Computed values

PBEsol predicts that titanium osmium phosphide (TiOsP) (space group P$\bar{6}$2m, hexagonal) has a conventional cell volume (Z = 3) of 122.8 Å³.

SevenNet-0 (machine-learned potential) predicts that zinc blende Si$_{0.5}$Ge$_{0.5}$ has a volume of the conventional unit cell of 175.3 Å³ and a number of atoms in the cell of 8.